Computed values

Task: estimate the r2SCAN meta-GGA result for La3FeSi3 [#12].
Answer: V/N 23.8 Å³ per atom

Task: estimate the EAM (force field) result for PtPd2Cu9 [P4/mmm].
Answer: C44 63.73 GPa, ν (Hill average) 0.360, polycrystalline longitudinal sound velocity 4.008 km s⁻¹, v_t (polycrystal) 1.875 km s⁻¹ and elastic-constant Debye temperature T_D 271.9 K

Task: estimate the r²SCAN+rVV10 result for glassy Si34Se37Te29 (remark: a learned potential made the glass; its conductivities tend to be high).
Answer: minimum thermal conductivity at 300 K (Cahill-Pohl model) 0.25 W m-1 K-1, high-T Cahill-Watson-Pohl minimum thermal conductivity 0.25 W m-1 K-1, longitudinal wave velocity 2.25 km s⁻¹ and transverse acoustic velocity 1.24 km s⁻¹

Task: estimate the r2SCAN meta-GGA result for TmPdGe [#44].
Answer: Bader volume averaged over Tm sites 15.1 Å3, Bader volume averaged over Pd sites 21.3 Å3 and Bader volume averaged over Ge sites 19.8 Å3

Q: What does DD-RSH-CAM give for a gold atom occupying an aluminum lattice site (AuAl) in 2H-AlN?
A: The double donor level (2+/+) above E_v is 0.34 eV, the double donor level (2+/+) below E_c is 6.13 eV, the donor level (+/0) above E_v is 1.84 eV, the donor level (+/0) below E_c is 4.63 eV, the acceptor level (0/−) above E_v is 2.55 eV and the acceptor level (0/−) below E_c is 3.92 eV.

Task: estimate the r²SCAN+rVV10 result for AgCl2F2 [#127].
Answer: m* of holes parallel to the (001) plane 0.74 m_0 and m_h* along c 15 m_0

Q: What does r²SCAN+rVV10 give for FrKTe [#62]?
A: The average Fr Bader charge is 0.72 e, the average K Bader charge is 0.77 e and the average Te Bader charge is -1.49 e.

Task: estimate the r²SCAN+U+rVV10 result for CaMn3Cl8 [#166].
Answer: layer exfoliation energy 11.6 meV Å⁻², E_exfoliation 48 meV/atom, single-layer ionisation potential 7.44 eV and monolayer electron affinity χ 3.29 eV

Q: What does r2SCAN meta-GGA give for Mg2TiRh3 [P4/mmm]?
A: The elastic constant C11 is 259 GPa, the elastic constant C12 is 111 GPa, the elastic constant C13 is 99.3 GPa, the elastic constant C33 is 218 GPa, the elastic constant C44 is 75.8 GPa and the elastic constant C66 is 84.5 GPa.

Q: What does r2SCAN meta-GGA give for BeZnSi2As4 [#82]?
A: The Fröhlich electron-phonon coupling parameter for holes is 0.131, the polaron binding energy for holes is 5.8 meV and the averaged LO-phonon energy E_LO is 45 meV.

Task: estimate the r²SCAN+rVV10 with dielectric-dependent hybrid r²SCAN band edges result for cubic CdS(110)/AlInP2(100) [zincblende (110)], coincidence cell 3 (remark: this method missed its lab check).
Answer: valence band offset of CdS with respect to AlInP2 -1.13 eV and conduction band offset of CdS with respect to AlInP2 -0.90 eV

Q: What does r2SCAN meta-GGA give for SmZn5 [P6/mmm]?
A: The superconducting energy gap in the absence of 4f moments is 0.084 meV, the London magnetic penetration depth with 4f moments neglected is 49 nm, the superconducting ξ with 4f magnetism excluded is 1200 nm, the phonon-enhanced Sommerfeld coefficient is 6.3 mJ/(K² mol of formula units), the density of states at the Fermi level for both spins is 0.30 per eV per atom and the Drude plasma frequency is 4.8 eV.

Q: What does r2SCAN meta-GGA give for YAuIn3 [#107]?
A: The N(E_F) is 0.23 per eV per atom.

Q: What does r²SCAN+rVV10 give for KHg2Br5 [P21/m]?
A: The enthalpy of formation is -0.88 eV per atom.

Task: estimate the r2SCAN meta-GGA result for HfZrIr2W2 [#44].
Answer: enthalpy of formation -0.51 eV per atom

Q: What does SevenNet-0 (machine-learned potential) give for Sc4P3S [#65] (+1.6% biaxial strain in the (100) plane)?
A: The ΔE vs. the undeformed cell is 4.539 meV/atom and the mean in-plane normal stress in the tension-positive convention is 2.393 GPa.